Computed values

Be3CdZn3Se7 in R3m, rhombohedral was studied in GGA-PBEsol, where its cell volume (hexagonal axes, 42 atoms) equals 869.9 Å³.
Within GFN1-xTB (tight binding), WS2 in P42/mnm is found to have a volume of the unit cell (6 atoms) of 112.0 Å³.